Simulation summary

monoclinic CaMoF₆ (C2/m) was studied in r2SCAN+U shifted to the HSE06 gap, where its static refractive index n(0) equals 1.47, its electronic part of the relative permittivity (ε_el) equals 2.16, its n(589 nm) equals 1.48, its birefringence in the long-wavelength limit equals 0.028, its birefringence at 589 nm equals 0.033 and its E_onset (direct absorption, α = 1/μm) equals 4.60 eV.
orthorhombic Cs₂P₂S₆ (Immm) was studied in r2SCAN meta-GGA, where its E_f equals -0.8 eV atom⁻¹.
rhombohedral NdAgSeTe (R3̄m) was studied in HSE06 hybrid DFT, where its max. atomic spin moment m_s equals 2.856 Bohr magnetons.
Within r2SCAN+U shifted to the HSE06 gap, monoclinic Y₂MgCoO₆ (P2₁/c) is found to have a static refractive index n(0) of 2.26, an electronic part of the relative permittivity (ε_el) of 5.09, a n(589 nm) of 2.39, a birefringence in the long-wavelength limit of 0.032, a birefringence at 589 nm of 0.042 and an Abbe number V_d of 10.
Within r2SCAN meta-GGA, BaCd2Ti2O7 (Imm2) is found to have a number of 2p electrons per oxygen atom in filled states of 5.1 and an occupied O 2p band center relative to the valence band maximum of -2.53 eV.
Within r2SCAN meta-GGA, a (001)-oriented cubic BaPdIn surface (P2₁3) (t_film = 10.7 Å) is found to have an average nearest-neighbor distance of 2.802 Å, a distance between the top and bottom atomic planes of the slab of 9.068 Å and a shortest nearest-neighbor distance of 2.585 Å.
Within r2SCAN meta-GGA, tetragonal Ca₂AuGa₃Al₄ (P4̄m2) is found to have an interband contribution to ε_2 at 0.5 eV of 38, an interband contribution to ε_2 at 0.75 eV of 24, an interband contribution to ε_2 at 1 eV of 25, an interband contribution to ε_2 at 1.25 eV of 18, an interband contribution to ε_2 at 1.5 eV of 25 and an interband contribution to ε_2 at 2 eV of 25.
Within r2SCAN with HSE06 band edges, lead incorporated on the bismuth sublattice in hexagonal Bi₂Si₃O₉ (P6₃/m) is found to have a (1-/0) level relative to the valence band maximum of 1.39 eV and a (1-/0) level's depth below the conduction band minimum of 3.70 eV.
tetragonal RbYS₄ (P4/nbm) (for T = 600 K) was studied in r2SCAN meta-GGA, where its lattice thermal conductivity (k_L) equals 1.5 W/(m K), its lattice thermal conductivity κ_pure of isotopically pure material equals 1.5 W/(m K), its κ_lat (grain size 100 nm) equals 1.3 W/(m K), its lattice thermal diffusivity α_L equals 0.90 mm²/s, its constant-volume heat capacity equals 1.66 MJ/(m³ K) and its heat-capacity-weighted relative anharmonic linewidth (% of phonon frequency) equals 4.9.
Within r2SCAN shifted to the HSE06 gap, Ba3CaPu2O9 (P-3m1) is found to have an ordinary index n_o at 589 nm (E ⊥ c) of 2.07 and a c-axis refractive index at 589 nm of 2.10.
Within r2SCAN meta-GGA, orthorhombic Mg₆Pd₃Sn (Cmmm) is found to have a total magnetic moment per atom of 0.0 μB per atom.
τ-Ta₂Co₂₁B₆ was studied in r2SCAN meta-GGA, where its E_f equals -0.2 eV atom⁻¹.